Simulation summary

Ni3RhSe4 (P-43m) by r2SCAN => abs. cross section per particle volume (small sphere in water, 400–700 nm) 32 μm²/μm³, abs. cross section per particle volume (small sphere in water, 700–1350 nm) 5.3 μm²/μm³